First-principles data

Sr₂BN₂Br (R-3m) / DFT-r2SCAN / rms displacement at 298 K (Sr, c) 0.118 Å / rms displacement at 298 K (Sr, perpendicular to c) 0.101 Å / rms displacement at 298 K (B, c) 0.107 Å / rms displacement at 298 K (B, perpendicular to c) 0.102 Å / rms displacement at 298 K (N, c) 0.107 Å / rms displacement at 298 K (N, perpendicular to c) 0.117 Å
Ga₃Cu₂Ca (P6/mmm) / DFT-r2SCAN / resistivity times mean free path along worst axis 13.6 ×10⁻¹⁶ Ω m²
RhLiK₂Br₆ (P-3m1) / r2SCAN+rVV10 / electron density of states mass 3.1 m_e / effective density of conduction states at 300 K 1.4e+20 per cm³ / distance to the next conduction band 0.47 eV / hole mass 3.5 m_e / hole density of states mass 6.7 m_e / effective density of valence states at 300 K 4.3e+20 per cm³
C₁₈H₂₄N₂O₄Pd (P-1) / r2SCAN+rVV10 / electrons per atom (filled shells, N 2p) 3.6 / band centre from the valence band top (filled shells, N 2p) -5.49 eV / electrons per atom (filled shells, H 1s) 0.7 / band centre from the valence band top (filled shells, H 1s) -5.47 eV / electrons per atom (filled shells, Pd 4d) 8.7 / band centre from the valence band top (filled shells, Pd 4d) -1.44 eV
GaIn₂Sc (P4/mmm) / DFT-r2SCAN / electrons per atom (filled shells, Sc 3d) 2.0 / band centre from the Fermi level (filled shells, Sc 3d) -1.89 eV / electrons per atom (filled shells, In 5s) 1.1 / band centre from the Fermi level (filled shells, In 5s) -5.84 eV / electrons per atom (filled shells, In 5p) 2.1 / band centre from the Fermi level (filled shells, In 5p) -3.72 eV
MgLaSiPS₆ (R3) / r2SCAN+U ΔSCF, scaled to measurement / estimated energy of Ce³⁺'s lowest 4f-5d absorption 2.66 eV
forsterite (magnesium orthosilicate), interstitial Mg (Mgᵢ) / r2SCAN with HSE06 band edges (remark: further charges may be stable) / zero phonon line (hole capture at charge +1) 5.74 eV / mean phonon energy (hole capture at charge +1) 68 meV / emission peak if radiative (hole capture at charge +1) 4.61 eV
WHfNa₂O₆ (R-3) / DFT-r2SCAN / energy above hull 34 meV/atom / cohesive energy 6.10 eV/atom / density 7.00 g/cm³ / formation energy with spin-orbit coupling -2.737 eV/atom
Ti2VPd (P42/mmc) / DFT-HSE06 / calculated band gap 0.00 eV
Ru₂Ti₃ (P4/mmm), neutral missing Ti atom (v_Ti) (site 4 of 4), 40 atoms/cell / DFT-HSE06 / density of states within about 0.4 eV of the Fermi level 0.340 states/eV per atom
RhMnTa₂ (P4/mmm) / DFT-r2SCAN / quadrupole coupling size (Mn) 14.1 MHz / highest NQR line (Mn) 4.24 MHz / field gradient Vzz (Rh) 0.78 ×10²¹ V/m² / field gradient's asymmetry (Rh) 0.00
Ga₂CuFe (P4/mmm), +2.4% uniaxial deformation along [001] / DFT-PBEsol / density of states within about 0.2 eV of the Fermi level 0.578 states/eV per atom / mean Fermi velocity 3.944 10⁵ m/s / spin polarisation near the Fermi level -41.16 % / largest spin moment on one atom 1.634 μB / magnetocrystalline anisotropy (positive for an easy axis) 0.052 meV/atom / magnetocrystalline anisotropy per volume (positive for an easy axis) 0.660 MJ/m³
ε-bismuth(III) oxide, Sn atom occupying a Bi lattice site (Sn_Bi) / r2SCAN with HSE06 band edges / zero phonon line (electron capture at charge 0) 1.66 eV / relaxation energy (electron capture at charge 0) 1.08 eV / mean phonon energy (electron capture at charge 0) 40 meV / lower bound on the Huang Rhys factor (electron capture at charge 0) 26.9 / classical barrier to nonradiative capture (electron capture at charge 0) 0.08 eV
Au₂Ag (I4₁/amd) / DFT-r2SCAN / wavelength (dip in reflectance) 450 nm / reflectance (dip in reflectance) 38 %
NiAgF₄ (P2₁/c) / r2SCAN+U / energy of formation -1.80 eV per atom
La₃Ni on SiO₂ / r2SCAN with HSE06 band edges (remark: a learned potential made the glass; doubtful) / hole barrier 6.121 eV
RhCoAsO₆ (P-31c) / r2SCAN+U / mean on site force constant (Co) 131 N/m / mean on site force constant (Rh) 629 N/m / mean on site force constant (As) 416 N/m / mean on site force constant (O) 243 N/m
GaGeMoO₆ (P4₂nm) / r2SCAN+U / electrons per atom (filled shells, Ga 4s) 0.5 / band centre from the valence band top (filled shells, Ga 4s) -6.33 eV / electrons per atom (filled shells, Ga 4p) 0.7 / band centre from the valence band top (filled shells, Ga 4p) -4.45 eV / electrons per atom (filled shells, Ge 4s) 0.6 / band centre from the valence band top (filled shells, Ge 4s) -8.00 eV
NH₅FeP₃O₁₀ (C2/c) / r2SCAN+U / net moment 0.00 μB per atom
In₂Au₈Mg (C2/m) / DFT-r2SCAN / interband ε2 (3 eV) 7.0 / interband ε2 (5 eV) 4.3
ZnFeRhO4 (Imma) / r2SCAN+U and HSE06 / strongest infrared line 516 cm-1 / strongest infrared line's intensity 774 km/mol / total infrared intensity 4409 km/mol / highest polar longitudinal frequency 653 cm-1
Ir₇Y₄Si₆ (Im-3m) / DFT-r2SCAN / density of states within about 0.4 eV of the Fermi level 0.369 states/eV per atom / shear modulus (Hill average) 108.3 GPa / Young's modulus (Hill average) 269.4 GPa / elastic constant C11 291.7 GPa / elastic constant C12 116.6 GPa / elastic constant C44 124.9 GPa
InScY₂N₄ (Cmmm), biaxial ε∥ = +1.2%, (001) plane / DFT-PBEsol / calculated band gap 0.69 eV
Al₅Au₇ (C2/m), Hg atom occupying an Al lattice site (Hg_Al) (12-fold site), 1 out of 15 / PET-OMat-S (machine-learned potential) / substitution energy 1.19 eV
K₆O₂S (P-31m) / DFT-HSE06 / calculated smallest direct gap 1.964 eV
WPb₃O₆ (Fm-3m), P = 3 GPa / DFT-r2SCAN / mean electron mass 0.39 electron masses
Al₂CoY (Cmcm), (001) surface, 14.0 Å thick / DFT-r2SCAN / surface energy 1.68 J/m²
C8H6ClNO (P21/c) / r2SCAN + spin-orbit coupling / valence spin splitting 0.00 meV / valence spin splitting coefficient α 0.00 eV Å / conduction spin splitting 0.00 meV / conduction spin splitting coefficient α 0.00 eV Å
Ir2Al3 (I4/mmm) / DFT-HSE06 / lowest optical phonon at the zone centre (negative if imaginary) 113.9 cm⁻¹
P63mc AlN(10-10) on P-3m1 HfSe2(0001) / r2SCAN+rVV10 with HSE06 band edges / valence offset (film less substrate) -0.95 eV / conduction offset (film less substrate) 3.70 eV
trigonal Ag₂GaAlO₄ (P3̄m1), dysprosium atom occupying a silver lattice site / DFT-HSE06 (remark: further charges may be stable; 4f levels left out) / transition level above valence band (+2/+1) 1.92 eV / transition level below conduction band (+2/+1) 0.51 eV / transition level above valence band (+1/0) 2.41 eV / transition level below conduction band (+1/0) 0.01 eV
Pb₂H₃Cl (P-3m1) / PET-OMat-S (machine-learned potential) / lowest optical phonon at the zone centre (negative if imaginary) -489.8 cm⁻¹